1. CuAu-ordered GaAlN2 [P-4m2], -1% biaxial strain in the (001) plane: GGA-PBEsol (remark: doubtful) strain along the (001) plane normal 1.103 %